First-principles data

crystal  space group  case  method  result  observed
wurtzite InP  P63mc  -  r²SCAN+rVV10  vibrational entropy at 50 K 9.0 J/(mol K); vibrational entropy at 100 K 23.0 J/(mol K); vibrational entropy at 200 K 46.4 J/(mol K); vibrational entropy at 298 K 63.4 J/(mol K); vibrational entropy at 600 K 96.4 J/(mol K); vibrational entropy at 1000 K 121.4 J/(mol K)  InP (F-43m): standard entropy = 14.28 cal/(mol K) (298 K)
GaGe2V5  I4/mcm  -  DFT (r2SCAN)  E_hull 0.0 meV per atom; cohesive energy per atom 4.65 eV per atom; density of states at the Fermi level 0.85 per eV per atom; bare electronic specific heat coefficient γ 15.92 mJ/(mol K²); crystallographic density Dx 7.00 g/cc  -
MnNi2Ga2  P-3m1  -  DFT (r2SCAN)  E_hull 72 meV per atom; cohesive energy per atom 3.96 eV per atom; density of states at the Fermi level 0.40 per eV per atom; bare electronic specific heat coefficient γ 4.65 mJ/(mol K²); crystallographic density Dx 7.54 g/cc  -
Ca3GeIn3Pd2  P-62m  -  DFT (r2SCAN)  E_hull 89 meV per atom; cohesive energy per atom 3.49 eV per atom; density of states at the Fermi level 0.31 per eV per atom; bare electronic specific heat coefficient γ 6.66 mJ/(mol K²); crystallographic density Dx 5.99 g/cc  -
HfO4Zn2  C2/m  -  DFT (r2SCAN)  isochoric heat capacity CV at T = 50 K 26.6 J/(mol K); isochoric heat capacity CV at T = 100 K 63.0 J/(mol K); isochoric heat capacity CV at T = 200 K 112.0 J/(mol K); isochoric heat capacity CV at T = 298 K 137.9 J/(mol K); isochoric heat capacity CV at T = 600 K 163.1 J/(mol K); isochoric heat capacity CV at T = 1000 K 170.1 J/(mol K)  -
La2Si2Zn  C2/m  -  DFT (r2SCAN)  E_hull 41 meV per atom; cohesive energy per atom 4.45 eV per atom; density of states at the Fermi level 0.39 per eV per atom; bare electronic specific heat coefficient γ 4.55 mJ/(mol K²); crystallographic density Dx 5.66 g/cc  -
Y3Co2Zn  P4/mmm  -  PBEsol+DMFT  Sommerfeld parameter γ 23.394 mJ/(mol K²)  -
pyrochlore holmium dititanate (Ho2Ti2O7)  -  -  r²SCAN, harmonic  high-to-low edge ratio of the lowest-lying vibrational band gap at the r2SCAN level (1 if no gap opens) 1.15; zero-point energy (r2SCAN) 63.3 meV per atom; phonon entropy at 298 K calculated with r2SCAN 243 J/(mol K)  -
C16H24Mn2N2O10  P-1  -  r²SCAN+rVV10  isochoric heat capacity CV at T = 50 K 124 J/(mol K); isochoric heat capacity CV at T = 100 K 254 J/(mol K); isochoric heat capacity CV at T = 200 K 410 J/(mol K); isochoric heat capacity CV at T = 298 K 529 J/(mol K); isochoric heat capacity CV at T = 600 K 832 J/(mol K); isochoric heat capacity CV at T = 1000 K 1048 J/(mol K)  -
Sr3Al4  Immm  -  DFT (r2SCAN)  E_hull 48 meV per atom; cohesive energy per atom 3.06 eV per atom; density of states at the Fermi level 0.56 per eV per atom; bare electronic specific heat coefficient γ 9.31 mJ/(mol K²); crystallographic density Dx 2.80 g/cc  -
Ca2MgMoO6  P2_1/c  -  r²SCAN, harmonic, at constant volume  harmonic vibrational heat capacity at 298 K calculated with r2SCAN 191 J/(mol K)  -
K7Te16Ti8  R-3m  double counting: fixed, bands: pbesol, kelvin: 600  PBEsol+DMFT at 600 K with a fixed double counting  spectral weight on magnetic ions normalised to the total at the poorer edge of the DMFT energy gap, assigned 0 if there is no gap or a broad band sets it 0.00 %; electronic heat capacity coefficient by DMFT 143 mJ/(mol K²)  -